{"compound": "CdI2-type MgBr2", "space_group": "P-3m1", "method": "PBE+rVV10L", "unit-cell volume [Å³]": 82.33, "number of atoms in the cell": 3, "volume per atom [Å³]": 27.44}
{"compound": "Ca1 Cd2", "space_group": "Fd-3m, No. 227", "method": "PBE", "unit cell volume (24 atoms) [Å³]": 622.1, "volume per atom [Å³]": 25.92}
{"compound": "Bi1 Cr1 S2", "space_group": "P21/m, No. 11", "method": "r²SCAN+rVV10", "cell volume (8 atoms) [Å³]": 172.1, "volume per atom [Å³]": 21.51}
{"compound": "Au1 Hf2 Pt2", "space_group": "P4/mbm, No. 127", "method": "PBE", "unit cell volume [Å³]": 188.6, "number of atoms in the cell": 10}
{"compound": "ordered In0.8Al0.2As", "space_group": "R3m, No. 160", "method": "PBEsol", "cell volume (hexagonal axes) [Å³]": 813.9, "number of atoms in the cell": 30, "volume per atom [Å³]": 27.13}
{"compound": "Hg5S2Se3", "space_group": "Imm2", "method": "SOGGA", "volume of the conventional unit cell [Å³]": 543.7, "number of formula units Z": 2}
{"compound": "ferroelectric LiNbO3", "method": "HSE06", "unit cell volume (hexagonal axes, 30 atoms) [Å³]": 315.9}
{"compound": "Cu2 Ga1 Sr1", "space_group": "R-3m, No. 166", "method": "r2SCAN", "volume of the unit cell (hexagonal axes, 12 atoms) [Å³]": 248.8}
{"compound": "As1 Ce2 Ga1 Sb4", "space_group": "Cmmm, No. 65", "method": "PBEsol", "volume of the unit cell (32 atoms) [Å³]": 754.4}
{"compound": "O6 Si2 Sn1", "space_group": "C222, No. 21", "method": "LDA", "unit-cell volume [Å³]": 286.7, "number of atoms in the cell": 18}
{"compound": "HfC", "space_group": "P63mc", "method": "revPBE", "volume of the conventional unit cell (8 atoms) [Å³]": 128.9}
{"compound": "CoNi2Fe", "space_group": "P4/mmm", "method": "EAM (force field)", "unit cell volume (Z = 1) [Å³]": 44.59}